First-principles data

TaRb2CsTe4 in #121 was studied in r2SCAN, where its lowest optical phonon at the zone centre (negative if imaginary) equals 33.65 cm⁻¹, its mean electronic relative permittivity equals 4.359 and its long-wavelength refractive index (mean over directions) equals 2.088.

Within r2SCAN+rVV10, In2Pb3Bi2 in Pnnm is found to have a net magnetic moment of 0.0 μB/atom.

Nb4SiC3 in P63/mmc was studied in r2SCAN, where its volume equals 13 Å³/atom.

Within r2SCAN, the (010) surface of C49 TiSi2 in Cmcm (ending in Si over Ti) is found to have a tensile surface stress averaged over directions of 1.8 N/m.

Within PBEsol, the (100) facet of Al2Ba3GeSi in #44 (10.7 Å thick) is found to have a work function of 3.0 eV.

Within r2SCAN, the (001) facet of NiScB2 in #62 (spin polarization neglected) is found to have a work function of 4.0 eV.

Within HSE06, an oxygen vacancy in Nb2TiO7 in #8 (site 2a: 0.54 0 0.55) (remark: further charges may be stable; By its imaginary polar vibration the perfect crystal would distort at 0 K, and these numbers are for the undistorted form) is found to have a transition level above valence band (+2/+1) of 3.54 eV and a transition level below conduction band (+2/+1) of 0.00 eV.

MgCoIn in Pmmm was studied in r2SCAN, where its mean field temperature equals 1230 K, its Curie Weiss temperature equals -630 K and its magnon bandwidth equals 724 meV.